Computed values

Ba2NbN3 (space group No. 15) by r2SCAN meta-GGA -> effective mass of electrons 0.93 m_0
TlSe-type thallium monosulfide by r²SCAN+rVV10 -> effective mass of electrons 0.33 m_0 [measured: electron mass 0.07 m_e (tetragonal)]
Li2CaCdCl6 (space group No. 146) by r2SCAN meta-GGA -> effective mass of electrons 0.73 m_0
KYbBr3 (space group No. 221), +1.5% (111) biaxial strain, out-of-plane dimension fixed by GAM -> effective mass of electrons 0.36 m_0
Be4ZnS5 (space group I-4m2) by r2SCAN meta-GGA (remark: doubtful) -> effective mass of electrons 0.43 m_0
Fr2MoCuI6 (space group No. 225) by r2SCAN meta-GGA (remark: not the ground state) -> effective mass of electrons 0.29 m_0
SrLaMo2O8 (space group No. 82) by r²SCAN+U -> effective mass of electrons 5.40 m_0
YAgSeS (space group No. 35) by r2SCAN meta-GGA -> effective mass of electrons 0.42 m_0